Simulation summary

RhMn4Ta5 (space group P4/mmm, tetragonal) by MACE-MPA-0 (machine-learned potential) -> unit cell volume (Z = 1) 146.9 Å³
Al3GaN2PSb (space group Amm2) by r2SCAN -> cell volume V 262.0 Å³, number of atoms in the cell 16
Ti4Bi2Sb5As (space group Amm2) by PBEsol -> conventional cell volume (24 atoms) 504.7 Å³
MoSSe (space group P-6m2, hexagonal) by LDA -> unit cell volume (Z = 2) 109.1 Å³
NbHg3F6 (space group P-31m, trigonal) by r²SCAN+rVV10 -> conventional cell volume 163.7 Å³, number of formula units Z 1
HgZr (space group P4/mmm, tetragonal) by mBEEF -> unit cell volume 41.79 Å³, number of formula units Z 1, volume per atom 20.89 Å³
MgLiCl2Br (space group P2_1/m, monoclinic) by r2SCAN -> cell volume V 225.3 Å³, number of formula units Z 2
Zn4MgSe5 (space group I-4, tetragonal) by r²SCAN+rVV10 -> unit cell volume 463.0 Å³, number of formula units Z 2, volume per atom 23.15 Å³
VTiO4 (space group I-4m2, tetragonal) by PBE -> volume of the conventional unit cell (12 atoms) 135.9 Å³
InAl2N3 (space group Cc) by r²SCAN+D3(BJ) -> conventional cell volume (24 atoms) 283.2 Å³
InRhRuTi (space group F-43m, cubic) by revTPSS -> cell volume V (16 atoms) 243.2 Å³
Na4Pd2O (space group Pmma) by r2SCAN -> volume of the conventional unit cell (14 atoms) 244.4 Å³
MnFeCo2Ni4 (space group Pmm2) by PBE -> unit cell volume 89.96 Å³, number of atoms in the cell 8
Os3Ge7 (space group Im-3m, cubic) by r2SCAN -> unit-cell volume 664.8 Å³, number of formula units Z 4
alpha-GaGeTe by MACE-MPA-0+D3(BJ) (machine-learned potential) -> unit-cell volume (hexagonal axes) 492.9 Å³, number of formula units Z 6, volume per atom 27.39 Å³
ReKF6 (space group Fm-3m, cubic) by PBEsol -> unit-cell volume 732.8 Å³, number of atoms in the cell 32